Calculated properties

Formula  Symmetry  Method  Remark  Result
Y2NiF8  C2/m  r2SCAN+U  -  EFG Vzz (Y) 7.84 ×10²¹ V/m²; asymmetry parameter η of the Y EFG tensor 0.72; EFG Vzz (Ni) -5.78 ×10²¹ V/m²; asymmetry parameter η of the Ni EFG tensor 0.07; magnitude of the Ni quadrupole coupling constant 22.6 MHz; Ni NQR frequency ν_NQR (highest line) 11.3 MHz
K4BiH  Cmcm  r2SCAN+rVV10  -  energy above hull (E_hull) 17 meV per atom; cohesive energy (E_coh) 1.85 eV/atom; theoretical density 2.94 g cm⁻³; formation energy with SOC -0.415 eV/atom
ordered ZnGe0.5Si0.5N2  I-4  HSE06  -  calculated band-gap energy 3.98 eV
2D heterostructure arsenene/WSTe  -  r2SCAN+rVV10 with HSE06 band edges  this method failed a lab check: barrier for holes  valence band offset (WSTe relative to arsenene) 0.996 eV